{"compound": "Ti2Ir3Ga", "space_group": "P4/mmm, tetragonal", "method": "LDA", "unit-cell volume (Z = 1) [Å³]": 84.83}